DFT results

Formula	Symmetry	Method	Remark	Result
monoclinic TaS$_{4}$	C2/c, no. 15	r2SCAN with spin–orbit coupling	The undoped crystal's own electrons and holes change the coefficient by 10 μV/K or more up to 10¹⁸ per cm³ at 600 K and up to 10¹⁹ at 900 K, and the second set's often at heavier doping and lower temperature too. Those values hang on the gap, and on giving electrons and holes the same relaxation time. r2SCAN usually makes a gap too narrow. HSE06 gives these bands a gap of 1.29 eV	ratio of electrical conductivity to relaxation time at 600 K without doping 0.021 ×10¹⁸ per Ω m s; ratio of electrical conductivity to relaxation time at 900 K without doping 0.31 ×10¹⁸ per Ω m s
MgSb2Te4	R-3m	HSE06 with spin–orbit coupling	-	intrinsic electrical conductivity in the a direction divided by the relaxation time at 300 K 8e-05 ×10¹⁸ per Ω m s; intrinsic electrical conductivity in the a direction divided by the relaxation time at 600 K 0.027 ×10¹⁸ per Ω m s; intrinsic electrical conductivity in the a direction divided by the relaxation time at 900 K 0.27 ×10¹⁸ per Ω m s; conductivity-to-relaxation-time ratio (undoped, c direction, 300 K) 2.8e-05 ×10¹⁸ per Ω m s; conductivity-to-relaxation-time ratio (undoped, c direction, 600 K) 0.0095 ×10¹⁸ per Ω m s; conductivity-to-relaxation-time ratio (undoped, c direction, 900 K) 0.11 ×10¹⁸ per Ω m s
monoclinic AgAsO$_{3}$	C2/m, no. 12	r2SCAN with spin–orbit coupling	The undoped crystal's own electrons and holes change the coefficient by 10 μV/K or more up to 10¹⁹ per cm³ at 900 K, and the second set's often at heavier doping and lower temperature too. Those values, of which some even have their sign reversed, hang on the gap, and on giving electrons and holes the same relaxation time. r2SCAN usually makes a gap too narrow. HSE06 gives these bands a gap of 1.97 eV	largest principal value of the undoped σ/τ tensor at 600 K 0.0028 ×10¹⁸ per Ω m s; largest principal value of the undoped σ/τ tensor at 900 K 0.072 ×10¹⁸ per Ω m s; electrical conductivity divided by relaxation time (undoped, second-best conducting axis, 600 K) 0.0021 ×10¹⁸ per Ω m s; electrical conductivity divided by relaxation time (undoped, second-best conducting axis, 900 K) 0.056 ×10¹⁸ per Ω m s; σ$_{3}$/τ (undoped, 600 K) 0.0020 ×10¹⁸ per Ω m s; σ$_{3}$/τ (undoped, 900 K) 0.055 ×10¹⁸ per Ω m s
rhombohedral La$_{2}$GeI$_{2}$	R$\bar{3}$m, no. 166	r2SCAN with spin–orbit coupling	The undoped crystal's own electrons and holes change the coefficient by 10 μV/K or more up to 10¹⁹ per cm³ at 600 K and up to 10²⁰ at 900 K, and the second set's often at heavier doping and lower temperature too. Those values, of which some even have their sign reversed, hang on the gap, and on giving electrons and holes the same relaxation time. r2SCAN usually makes a gap too narrow. HSE06 gives these bands a gap of 0.60 eV	ratio of electrical conductivity to relaxation time at 300 K without doping 0.00021 ×10¹⁸ per Ω m s; ratio of electrical conductivity to relaxation time at 600 K without doping 0.12 ×10¹⁸ per Ω m s; ratio of electrical conductivity to relaxation time at 900 K without doping 1.2 ×10¹⁸ per Ω m s